r²SCAN gives cubic PaHfTc2 (#225) a magnetic moment per formula unit of 0.00 μB.
r2SCAN+U+rVV10 gives orthorhombic TlFeCl3F (#38) a total magnetic moment per formula unit of 0.00 μB.
r²SCAN gives monoclinic Cr2Co2C (#12) (remark: another spin order may be lower) a magnetic moment per formula unit of 4.33 μB.
PBEsol+SOC predicts that tetragonal GdLa2O4Cl (#123) (remark: other calculations of this phase find no net moment) has a magnetic moment per formula unit of 6.95 μB.
r²SCAN predicts that Pt3As2P4 (Pbca) has a magnetic moment of 0.00 μB per formula unit.
MVS predicts that DyNb2Al4 (I4/mmm) (remark: another spin order may be lower) has a net magnetic moment of 4.94 μB per formula unit.
r²SCAN predicts that tetragonal BaNi2S2 (#139) (remark: the magnetic order is undecided) has a total magnetic moment of 2.0 μB per formula unit.
r2SCAN+U+rVV10 gives monoclinic Tl2NiCoCl6 (#11) (remark: the magnetic order is undecided) a total magnetic moment of 0.00 μB per formula unit.
r²SCAN predicts that PdGaTeO6 (C2/c) has a total magnetic moment per formula unit of 1.00 Bohr magnetons.
HSE06 predicts that cubic TlBa2NbO6 (#225) has a total magnetic moment of 0.00 μB per formula unit.
r2SCANh predicts that Pt15TcS16 (C2/m) has a total spin moment of 3.00 μB/formula unit.
rVV10 predicts that tetragonal MnCoAl2 (#123) has a total magnetic moment of 1.44 μB per formula unit.